1. Ba8Sr7Y9Al8O39N [Pm]: PBE0 total magnetic moment per formula unit 0.00 μB
2. trigonal Ge(SO4)2 [P-3, trigonal]: r2SCAN+D4 total magnetic moment per formula unit 0.00 μB
3. monoclinic CaZnWO5 (calcium zinc tungsten oxide) [C2/m, monoclinic]: r2SCANh total magnetic moment per formula unit 0.00 μB
4. monoclinic PbU2O4Cl4 [C2/m, monoclinic]: r2SCAN+rVV10 total magnetic moment per formula unit 0.00 μB
5. hexagonal Hf2Al3C4 (hafnium aluminum carbide) [P63/mmc, hexagonal]: LDA total magnetic moment per formula unit 0.00 μB
6. hexagonal Ti2O3(SO4) [P6222, hexagonal]: HSE total magnetic moment per formula unit 0.00 μB
7. orthorhombic BaMnPbBi intermetallic [Imm2, orthorhombic]: GGA-PBE total magnetic moment per formula unit 0.05 μB
8. rhombohedral TiNbMo2O6 (titanium niobium molybdenum oxide) [R3, rhombohedral]: GGA-PBEsol (remark: another spin order may be lower) total magnetic moment per formula unit 0.70 μB
9. Ag2FeSnS4 [Fmm2]: Hartree-Fock total magnetic moment per formula unit 0.00 μB
10. rhombohedral NiZrO3 (nickel zirconium oxide) [R-3, rhombohedral]: r²SCAN (remark: other calculations of this phase find no net moment) total magnetic moment per formula unit 2.0 μB
11. tetragonal Co2FeGa intermetallic [P4/mmm, tetragonal]: LDA (remark: other calculations of this phase find no net moment) total magnetic moment per formula unit 4.66 μB
12. RbTaO3 [R3m]: GGA-PBEsol total magnetic moment per formula unit 0.00 μB
13. rhombohedral KAgNb2O6 (potassium silver niobium oxide) [R3, rhombohedral]: r²SCAN total magnetic moment per formula unit 0.00 μB
14. triclinic Sr2ZnI6 (strontium zinc iodide) [P-1, triclinic]: r2SCAN+rVV10 total magnetic moment per formula unit 0.00 μB
15. orthorhombic FeMnB (iron manganese boride) [Fmmm, orthorhombic]: PW91 total magnetic moment per formula unit 2.69 μB
16. orthorhombic WMoTe4 (tungsten molybdenum telluride) [Pmmn, orthorhombic]: r2SCAN+rVV10 total magnetic moment per formula unit 0.00 μB
17. tetragonal Sr2NiTl2O6 (strontium nickel thallium oxide) [I4/mmm, tetragonal]: r²SCAN total magnetic moment per formula unit 0.07 μB
18. monoclinic Co2Ni5Pt2 intermetallic [C2/m, monoclinic]: r²SCAN total magnetic moment per formula unit 8.48 μB
19. orthorhombic YSeS [Cmcm, orthorhombic]: r2SCAN+rVV10 total magnetic moment per formula unit 0.00 μB
20. tetragonal ErCu4P2 (erbium copper phosphide) [P42/mnm, tetragonal]: r²SCAN (remark: 4f moments left out) total magnetic moment per formula unit 0.00 μB
21. monoclinic (O2)Bi2F7 [C2/m, monoclinic]: r2SCAN+rVV10 total magnetic moment per formula unit 0.00 μB
22. tetragonal CoV2O4 (cobalt vanadium oxide) [I41/amd, tetragonal]: r2SCAN+U total magnetic moment per formula unit 1.00 μB
23. tetragonal Ti3RuCoCu intermetallic [I4/mmm, tetragonal]: GGA-PBEsol (remark: another spin order may be lower) total magnetic moment per formula unit 0.52 μB
24. ZrTa3C4 [Cmmm]: r²SCAN total magnetic moment per formula unit 0.00 μB
25. tetragonal RbCuZnS2 (rubidium copper zinc sulfide) [I-4m2, tetragonal]: r2SCAN+rVV10 total magnetic moment per formula unit 0.00 μB
26. tetragonal Pb2TiNbO6 (lead titanium niobium oxide) [P4/mmm, tetragonal]: GGA-PBE total magnetic moment per formula unit 0.00 μB
27. CaY3Mn4Si4 [P4mm]: r²SCAN total magnetic moment per formula unit 0.00 μB
28. rhombohedral PtCo2Ni2Al5 intermetallic [R3m, rhombohedral]: HSE (remark: doubtful; another spin order may be lower) total magnetic moment per formula unit 3.54 μB
29. rhombohedral Ni3Cu intermetallic [R-3m, rhombohedral]: LDA total magnetic moment per formula unit 1.46 μB
30. MgCd2ZnTe4 [I-4]: HSE06+D3 total magnetic moment per formula unit 0.00 μB
31. monoclinic AgRuO(PO4) [C2/c, monoclinic]: r2SCAN+rVV10 total magnetic moment per formula unit 0.00 μB
32. rhombohedral Tl2PbTe2 (thallium lead telluride) [R-3m, rhombohedral]: rev-vdW-DF2 total magnetic moment per formula unit 0.00 μB